{"compound": "PdPt5", "space_group": "C2/m", "system": "at 7.5 GPa", "method": "r²SCAN", "longest Pt–neighbour distance in the first coordination sphere [Å]": 2.786, "volumetric strain [%]": -2.668}
{"compound": "CoPtNi2Si5", "space_group": "Imm2", "system": "+1.5% biaxial strain in the (001) plane", "method": "r²SCAN", "longest Pt–neighbour distance in the first coordination sphere [Å]": 2.733, "lattice strain perpendicular to the (001) planes [%]": -2.057}